1. RbPO3 in P2_1/c: r²SCAN hole eff. mass (22° from [101]) 8.5 m0, hole effective mass along the b axis 9.5 m0
2. C14H17N5OS2Zn in P-1: r²SCAN+rVV10 hole eff. mass (16° from [01−1]) 6.9 m0, hole eff. mass (26° from [111]) 20 m0, hole eff. mass (18° from [1−1−1]) 37 m0
3. Pb2Mo(PO4)(P2O7) in P2_1/c: r²SCAN+U hole effective mass along the b axis 6.6 m0, hole effective mass along the a axis 9.3 m0
4. C7H10Cl3NO4 in P3_1: r²SCAN+rVV10 m*_h,∥c 21 m0
5. V2Br3Cl3 in P1: r²SCAN+U+rVV10 hole effective mass along the a axis 2.1 m0, effective hole mass along a direction 9 degrees from the crystallographic b axis 23 m0, hole effective mass at 9 degrees from the direction perpendicular to the ab plane 36 m0
6. Tl3ErSc2Te6 in C2/m: r²SCAN+rVV10 effective mass of holes along c* 0.13 m0, hole effective mass along the a axis 0.28 m0, hole effective mass along the b axis 0.28 m0
7. MnSb2N4H8S4 in C2/c: r²SCAN+rVV10 hole effective mass along the b axis 4.6 m0, hole effective mass perpendicular to the bc plane 9.6 m0
8. Pb(N3)Br in Pnma: r²SCAN m*_h,∥c 0.69 m0, hole effective mass along the a axis 0.82 m0, hole effective mass along the b axis 1.5 m0
9. Li3NdTm2Se6 in C2/m: r²SCAN effective mass of holes along c* 0.35 m0, hole effective mass along the a axis 1.9 m0, hole effective mass along the b axis 1.9 m0
10. Ca(VO)2(PO4)2·4H2O in P1: r²SCAN+U hole effective mass at 15° from the a axis 3.8 m0, effective hole mass along a direction 16 degrees from the crystallographic b axis 4.4 m0
11. GeVO4 in I-4: r²SCAN+U in-plane (ab) hole effective mass 2.5 m0, m*_h,∥c 29 m0
12. KCu2VS4 in Ama2: r²SCAN hole effective mass along the a axis 1.3 m0, m*_h,∥c 1.3 m0, hole effective mass along the b axis 3.5 m0
13. Na2HTeSO5F3 in P2_1/c: r²SCAN hole eff. mass (7° from [101]) 11 m0, hole effective mass along the b axis 16 m0, hole eff. mass (23° from [10−1]) 32 m0
14. LiAgMgCl4 in Imma: r²SCAN hole effective mass along the b axis 0.99 m0, m*_h,∥c 3.0 m0, hole effective mass along the a axis 9.8 m0
15. Gd5O4(TeO3)2I3 in C2/m: r²SCAN hole effective mass along the a axis 1.2 m0, hole effective mass along the b axis 4.5 m0, effective mass of holes along c* 41 m0
16. K3TcO3 in Cmcm: r²SCAN m*_h,∥c 14 m0
17. C15H11AgCl3N5O3 in P-1: r²SCAN+rVV10 hole eff. mass (2° from [1−10]) 22 m0
18. Fe2Mo3O12 in Pbcn: r²SCAN+U hole effective mass along the b axis 15 m0, m*_h,∥c 40 m0
19. LiZnF4 in P2_1/c: r²SCAN hole eff. mass (6° from [101]) 2.8 m0, hole eff. mass (3° from [10−1]) 3.8 m0, hole effective mass along the b axis 4.9 m0
20. K3NdSm2O6 in C2/m: r²SCAN hole effective mass along the a axis 2.1 m0, hole effective mass along the b axis 2.2 m0, effective mass of holes along c* 7.8 m0
21. BiGaCrO6 in P4_2nm: r²SCAN in-plane (ab) hole effective mass 6.7 m0
22. La5NiRe3O16 in P-1: r²SCAN+U hole eff. mass (15° from [1−10]) 3.7 m0, hole band mass in a direction inclined at 15° to [001] 5.2 m0
23. SrCaLaBiO6 in Pc: r²SCAN hole effective mass along the b axis 4.3 m0, hole effective mass at 8° from the a axis 6.3 m0, hole effective mass at 8 degrees from the direction perpendicular to the ab plane 7.2 m0
24. Na2NiOsO6 in P2_1/c: r²SCAN+U hole effective mass along the a axis 2.8 m0, hole effective mass along the b axis 2.9 m0, effective mass of holes along c* 4.7 m0
25. Fr2RbCoF6 in Immm: r²SCAN+U hole effective mass along the a axis 4.1 m0, m*_h,∥c 41 m0
26. KCa3SbO6 in R-3c: r²SCAN in-plane (ab) hole effective mass 3.5 m0, m*_h,∥c 6.8 m0
27. KNpF4 in Cmmm: r²SCAN hole effective mass along the b axis 33 m0
28. CaGeS2 in P2_1/m: r²SCAN+rVV10 hole effective mass at 2° from the a axis 0.28 m0, hole effective mass along the b axis 0.35 m0, hole effective mass at 2 degrees from the direction perpendicular to the ab plane 8.7 m0
29. KYP2O6 in C2/c: r²SCAN [10−1] hole mass 1.9 m0, hole eff. mass (6° from [101]) 6.6 m0, hole effective mass along the b axis 12 m0
30. Ba3WP4 in Pbca: r²SCAN+rVV10 hole effective mass along the b axis 1.4 m0, m*_h,∥c 2.3 m0, hole effective mass along the a axis 2.5 m0
31. MnWF6 in R-3: r²SCAN+U in-plane (ab) hole effective mass 12 m0, m*_h,∥c 7.3 m0
32. AgNb3O8 in P2_1/c: r²SCAN hole effective mass along the a axis 3.9 m0, hole effective mass along the b axis 5.7 m0